| crystal | method | excess of the minimum direct energy gap over Eg (DFT, TASK functional) [eV] |
|---|---|---|
| boron oxide-I | TASK | 0.21 |